crystal & symmetry & method & theoretical minimum vertical gap between the valence and conduction bands [eV] \\
\hline
Ag2ZrF7 & C2/c & hybrid DFT (HSE06) & 0.91 \\